DFT-r2SCAN gives Zr5BSb3 in P63/mcm a colour CIELAB (L*) of 76, a colour CIELAB (a*) of 0.00, a colour CIELAB (b*) of 3 and a colour CIELAB (C*) of 3.
DFT-r2SCAN gives MgTiIrGa in F-43m (in the unit cell of MgTiIrAl) a mean distance to the nearest neighbour of 2.691 Å and a mean distance from the Ga site to its 8 nearest neighbours of 2.691 Å.
r2SCAN+rVV10 predicts that Cs4TlCa3Br12 in Im-3m has an energy above hull of 40 meV/atom, a cohesive energy of 3.47 eV/atom, a density of 4.09 g/cm³ and a formation energy with spin-orbit coupling of -1.969 eV/atom.
PET-OMat-S (machine-learned potential) predicts that In7Sn2 in P-31m ((11-20)-plane biaxial strain: +0.8%) has an energy relative to the unstrained cell of -0.096 meV/atom and a mean in-plane stress, positive in tension of -0.041 GPa.
r2SCAN+U predicts that rhombohedral NdCr3(BO3)4 (remark: 4f moments left out) has a net magnetic moment of 0.45 μB/atom.
DFT-PBEsol predicts that VPd2Zn in P4/mmm has a resistivity times mean free path, ρλ (mean over directions) of 10.11 10⁻¹⁶ Ω m², a resistivity times mean free path, ρλ (in the basal plane) of 10.09 10⁻¹⁶ Ω m², a resistivity times mean free path, ρλ (along c) of 10.14 10⁻¹⁶ Ω m², a Poisson's ratio (Hill average) of 0.303, a longitudinal speed of sound in a polycrystal of 5.541 km/s and a transverse speed of sound in a polycrystal of 2.943 km/s.
DFT-r2SCAN gives CrRuAs in Pnma an electrons per atom (filled shells, As 4p) of 3.6 and a band centre from the Fermi level (filled shells, As 4p) of -5.11 eV.
r2SCANh predicts that K4Ge(P2S6)2 in C2/c (r2SCAN+rVV10 optimized structure) has a theoretical least direct gap of 3.15 eV.
vdW-DF-C09 predicts that Ir2Ga3 in P-3m1 has a theoretical band gap of 0.00 eV.
DFT-r2SCAN predicts that LaAgAl3 in I4mm has a unscreened plasma energy of free electrons of 4.04 eV, a least unscreened plasma energy over polarisations of 3.60 eV, a lowest plasmon of 12.99 eV, a plasmonic quality −ε1/ε2 at 633 nm of 0.14, a sunlight absorbed by an opaque piece of 40 % and a daylight through a 10 nm film of 20 %.
r2SCAN+D3(BJ) gives SnVS3Se in P3m1 a formation energy of -0.54 eV/atom.
r2SCAN with HSE06 band edges predicts that a Cr dopant on a Sc site (CrSc) in Li2ScIO6 in R3 (in equilibrium with the host's decomposition products) (remark: further charges may be stable) has a formation energy with Fermi level at valence band top (charge +2) of -0.99 eV and a formation energy with Fermi level at valence band top (charge -2) of 10.13 eV.
r2SCAN+rVV10 predicts that Fm-3m Pd(111) on C2/c CaGa4O7(100) has a shortest distance across of 2.06 Å and an interface dipole of -0.459 eV.
r2SCAN+rVV10 shifted to the HSE06 gap gives I2BrCl in Cmc21 an onset of direct absorption at 1 per μm of 2.86 eV, a theoretical onset above band gap of 0.24 eV, an onset of direct absorption at 10 per μm of 3.02 eV, a direct absorption at 589 nm of 0.00 per μm and an efficiency of an ideal solar cell 0.5 μm thick by direct absorption of 5.8 %.
r2SCAN+rVV10 gives cubic Rh (100)/tetragonal Hg2GeSe4 (001) a shortest distance across of 2.35 Å and an interface dipole of 0.87 eV.
HSE06 with spin–orbit coupling gives electrons in In2SbP in I-42d a highest power factor over relaxation time (300 K) of 0.86 ×10¹⁰ W/(m K² s), a highest power factor over relaxation time (600 K) of 2.3 ×10¹⁰ W/(m K² s) and a highest power factor over relaxation time (900 K) of 6.3 ×10¹⁰ W/(m K² s).
r2SCAN+rVV10 predicts that UOCl4 in I4/m has a shear modulus of 13.1 GPa, a Young's modulus of 32.6 GPa, a Poisson ratio of 0.25, a density of 4.17 g/cm³, a hydrostatic bulk modulus of 12.0 GPa and a universal anisotropy index of 12.
DFT-HSE06 gives MgCd3SeTe3 in Amm2 a formation energy of -0.73 eV/atom.
r2SCAN+U, at the ground state's structure gives YMgSiO4F in C2/c an estimated depth of Ce³⁺'s 5d level below the conduction band of 0.90 eV.
DFT-r2SCAN gives YZrAu in P21/m a formation energy of -0.56 eV/atom.
rVV10 gives a 2D slab of SnPt2S2Se4 in C2/m (2-layer stack) a cleavage energy of 0.48 J/m2.
DFT-r2SCAN gives NbFeGe in Pnma a net magnetic moment of 0.00 μB/atom.
r2SCAN-L predicts that ordered Si0.5Ge0.25Sn0.25 in R3m (+2.4% equibiaxial strain in (0001), other strain components zero) has a theoretical band gap of 0.00 eV.
an estimate of Ce³⁺'s light (r2SCAN+U ΔSCF and a learned potential's force constants, scaled to measurement) predicts that brownmillerite-type Ca2Al2O5 has an estimated energy of Ce³⁺'s 5d-4f emission of 2.47 eV.